{"formula": "orthorhombic Be3 N4 W1", "sg": "Pmn21, No. 31", "xc": "DFT (r2SCAN)", "crystallographic density Dx [g/cc]": 6.23, "cohesion energy [eV atom⁻¹]": 5.79}